Simulation summary

Calculations on copper(II) tetracyanoborate (CuB2C8N8) (space group C2/m, No. 12) with r²SCAN+D3(BJ) yield a magnetization M of 0.05 Bohr magnetons per atom. With r²SCAN+U, we obtain for CsCuScF6 (space group Imma, No. 74) a magnetization M of 0.00 Bohr magnetons per atom.